{"compound": "AgCu6Zn12", "space_group": "R-3", "method": "r2SCAN meta-GGA", "energy above hull [meV/atom]": 52, "cohesive energy [eV/atom]": 2.37, "states at Fermi level [per eV per atom]": 0.23, "unenhanced Sommerfeld coefficient [mJ/(mol K²)]": 10.3, "density [g/cm³]": 8.48}
{"compound": "CrNbSe5", "space_group": "P21/m", "method": "r2SCAN+rVV10", "energy above hull [meV/atom]": 0.0, "cohesive energy [eV/atom]": 4.20, "states at Fermi level [per eV per atom]": 0.23, "unenhanced Sommerfeld coefficient [mJ/(mol K²)]": 3.85, "density [g/cm³]": 5.92}
{"compound": "CoO2", "space_group": "Pnnm", "method": "r2SCAN+U", "energy above hull [meV/atom]": 128, "states at Fermi level [per eV per atom]": 0.02, "unenhanced Sommerfeld coefficient [mJ/(mol K²)]": 0.15, "density [g/cm³]": 6.03}
{"compound": "Al6Y", "space_group": "P4/nbm", "method": "r2SCAN meta-GGA", "energy above hull [meV/atom]": 84, "cohesive energy [eV/atom]": 3.85, "states at Fermi level [per eV per atom]": 0.19, "unenhanced Sommerfeld coefficient [mJ/(mol K²)]": 3.15, "density [g/cm³]": 3.08}
{"compound": "Mn3Nb2Ti3", "space_group": "Immm", "method": "r2SCAN meta-GGA", "energy above hull [meV/atom]": 38, "cohesive energy [eV/atom]": 4.63, "states at Fermi level [per eV per atom]": 1.05, "unenhanced Sommerfeld coefficient [mJ/(mol K²)]": 19.84, "density [g/cm³]": 6.66}
{"compound": "AuSn", "space_group": "Pnma", "method": "r2SCAN meta-GGA", "energy above hull [meV/atom]": 32, "cohesive energy [eV/atom]": 3.44, "states at Fermi level [per eV per atom]": 0.44, "unenhanced Sommerfeld coefficient [mJ/(mol K²)]": 2.06, "density [g/cm³]": 11.92, "formation energy with spin-orbit coupling [eV/atom]": -0.098, "experimental value": "AuSn (NiAs type, P63/mmc): density 11.6 g/cm³; AuSn (hexagonal, P63/mmc): formation enthalpy -30.5 kJ/mol, or -0.158 eV/atom (298 K)"}
{"compound": "Rh2VAl", "space_group": "I4/mmm", "method": "r2SCAN meta-GGA", "energy above hull [meV/atom]": 46, "cohesive energy [eV/atom]": 5.54, "states at Fermi level [per eV per atom]": 0.45, "unenhanced Sommerfeld coefficient [mJ/(mol K²)]": 4.24, "density [g/cm³]": 8.68}
{"compound": "GeI3La3", "space_group": "I4132", "method": "r2SCAN+rVV10", "energy above hull [meV/atom]": 0.0, "cohesive energy [eV/atom]": 4.53, "states at Fermi level [per eV per atom]": 0.41, "unenhanced Sommerfeld coefficient [mJ/(mol K²)]": 6.86, "density [g/cm³]": 5.71, "formation energy with spin-orbit coupling [eV/atom]": -1.501}
{"compound": "Ni6Sc3Zn2", "space_group": "Im-3m", "method": "r2SCAN meta-GGA", "energy above hull [meV/atom]": 0.0, "cohesive energy [eV/atom]": 4.37, "states at Fermi level [per eV per atom]": 0.47, "unenhanced Sommerfeld coefficient [mJ/(mol K²)]": 12.1, "density [g/cm³]": 6.59}
{"compound": "Nb5Pd4Pt", "space_group": "P4/mmm", "method": "r2SCAN meta-GGA", "energy above hull [meV/atom]": 60, "cohesive energy [eV/atom]": 5.81, "states at Fermi level [per eV per atom]": 0.71, "unenhanced Sommerfeld coefficient [mJ/(mol K²)]": 16.8, "density [g/cm³]": 11.19, "formation energy with spin-orbit coupling [eV/atom]": -0.383}
{"compound": "Mo5NbTi2", "space_group": "I4/mmm", "method": "r2SCAN meta-GGA", "energy above hull [meV/atom]": 61, "cohesive energy [eV/atom]": 5.58, "states at Fermi level [per eV per atom]": 1.02, "unenhanced Sommerfeld coefficient [mJ/(mol K²)]": 19.20, "density [g/cm³]": 8.75}
{"compound": "Au2BaSn", "space_group": "R-3m", "method": "r2SCAN meta-GGA", "energy above hull [meV/atom]": 94, "cohesive energy [eV/atom]": 3.65, "states at Fermi level [per eV per atom]": 0.35, "unenhanced Sommerfeld coefficient [mJ/(mol K²)]": 3.32, "density [g/cm³]": 9.66, "formation energy with spin-orbit coupling [eV/atom]": -0.604}
{"compound": "Bi2NbTi5", "space_group": "I4/mmm", "method": "r2SCAN meta-GGA", "energy above hull [meV/atom]": 39, "cohesive energy [eV/atom]": 4.45, "states at Fermi level [per eV per atom]": 0.88, "unenhanced Sommerfeld coefficient [mJ/(mol K²)]": 16.64, "density [g/cm³]": 8.23, "formation energy with spin-orbit coupling [eV/atom]": -0.122}
{"compound": "AuMg4Rh3", "space_group": "R-3m", "method": "r2SCAN meta-GGA", "energy above hull [meV/atom]": 0.0, "cohesive energy [eV/atom]": 3.87, "states at Fermi level [per eV per atom]": 0.37, "unenhanced Sommerfeld coefficient [mJ/(mol K²)]": 7.04, "density [g/cm³]": 8.24, "formation energy with spin-orbit coupling [eV/atom]": -0.553}
{"compound": "Cu8ZnAl4", "space_group": "Pmm2", "method": "r2SCAN meta-GGA", "energy above hull [meV/atom]": 97, "cohesive energy [eV/atom]": 3.74, "states at Fermi level [per eV per atom]": 0.23, "unenhanced Sommerfeld coefficient [mJ/(mol K²)]": 7.0, "density [g/cm³]": 6.72}
{"compound": "As4Ni3PdTi2Zr", "space_group": "Pm", "method": "r2SCAN meta-GGA", "energy above hull [meV/atom]": 23, "cohesive energy [eV/atom]": 4.85, "states at Fermi level [per eV per atom]": 0.17, "unenhanced Sommerfeld coefficient [mJ/(mol K²)]": 4.3, "density [g/cm³]": 7.42}
{"compound": "Bi2CrHf6", "space_group": "P-62m", "method": "r2SCAN meta-GGA", "energy above hull [meV/atom]": 64, "cohesive energy [eV/atom]": 5.28, "states at Fermi level [per eV per atom]": 0.55, "unenhanced Sommerfeld coefficient [mJ/(mol K²)]": 11.61, "density [g/cm³]": 12.96, "formation energy with spin-orbit coupling [eV/atom]": -0.123}
{"compound": "BaSrZn", "space_group": "P4/mmm", "method": "r2SCAN meta-GGA", "energy above hull [meV/atom]": 7, "cohesive energy [eV/atom]": 1.90, "states at Fermi level [per eV per atom]": 0.73, "unenhanced Sommerfeld coefficient [mJ/(mol K²)]": 5.19, "density [g/cm³]": 3.95}
{"compound": "Cu5Ge", "space_group": "R32", "method": "r2SCAN meta-GGA", "energy above hull [meV/atom]": 9, "cohesive energy [eV/atom]": 3.88, "states at Fermi level [per eV per atom]": 0.29, "unenhanced Sommerfeld coefficient [mJ/(mol K²)]": 4.08, "density [g/cm³]": 9.00}
{"compound": "La2Nb3Si4", "space_group": "P21/c", "method": "r2SCAN meta-GGA", "energy above hull [meV/atom]": 61, "cohesive energy [eV/atom]": 5.80, "states at Fermi level [per eV per atom]": 0.53, "unenhanced Sommerfeld coefficient [mJ/(mol K²)]": 11.34, "density [g/cm³]": 6.31}
{"compound": "CdPd5Se", "space_group": "P4/mmm", "method": "r2SCAN meta-GGA", "energy above hull [meV/atom]": 0.0, "cohesive energy [eV/atom]": 3.76, "states at Fermi level [per eV per atom]": 0.34, "unenhanced Sommerfeld coefficient [mJ/(mol K²)]": 5.60, "density [g/cm³]": 10.47}
{"compound": "Ca2Rh5Si2Zn", "space_group": "P4/mbm", "method": "r2SCAN meta-GGA", "energy above hull [meV/atom]": 17, "cohesive energy [eV/atom]": 4.99, "states at Fermi level [per eV per atom]": 0.35, "unenhanced Sommerfeld coefficient [mJ/(mol K²)]": 8.2, "density [g/cm³]": 7.56}
{"compound": "YSc5Al6", "space_group": "Immm", "method": "r2SCAN meta-GGA", "energy above hull [meV/atom]": 27, "cohesive energy [eV/atom]": 4.27, "states at Fermi level [per eV per atom]": 0.35, "unenhanced Sommerfeld coefficient [mJ/(mol K²)]": 10.0, "density [g/cm³]": 3.32}
{"compound": "Ag3Al2Au4", "space_group": "C2/m", "method": "r2SCAN meta-GGA", "energy above hull [meV/atom]": 52, "cohesive energy [eV/atom]": 3.45, "states at Fermi level [per eV per atom]": 0.25, "unenhanced Sommerfeld coefficient [mJ/(mol K²)]": 5.31, "density [g/cm³]": 12.8, "formation energy with spin-orbit coupling [eV/atom]": -0.186}